Within r²SCAN, Sc5Ni2Te in I4/mcm is found to have a ΔHf of -0.6 eV/atom. Within r2SCAN+SOC, Hg2CdSeS2 in Cmc2_1, #36 (remark: The undoped crystal's own electrons and holes change the coefficient by 10 μV/K or more up to 10¹⁹ per cm³ at 600 K and up to 10²⁰ at 900 K, and the second set's often at heavier doping and lower temperature too. Those values, of which some even have their sign reversed, hang on the gap, and on giving electrons and holes the same relaxation time. r2SCAN usually makes a gap too narrow. HSE06 gives these bands a gap of 0.79 eV) is found to have a thermoelectric power of the undoped crystal parallel to the a axis at 300 K of -399 μV K⁻¹, a thermoelectric power of the undoped crystal parallel to the a axis at 600 K of -192 μV K⁻¹, a thermoelectric power of the undoped crystal parallel to the a axis at 900 K of -134 μV K⁻¹, a thermopower S (undoped, b direction, 300 K) of -386 μV K⁻¹, a thermopower S (undoped, b direction, 600 K) of -190 μV K⁻¹ and a thermopower S (undoped, b direction, 900 K) of -134 μV K⁻¹. Within r²SCAN, SrRh4As12 in Im-3, #204 is found to have an elastic shear modulus of 67.0 GPa, a modulus of elasticity of 169 GPa, a Poisson's ratio σ of 0.26, a theoretical density of 7.29 g/cm3, a bulk modulus under hydrostatic loading of 119 GPa and an elastic anisotropy (universal index) of 0.05. BPBr6 in Pnma, #62 was studied in HSE06, where its computed E_gap equals 3.9 eV.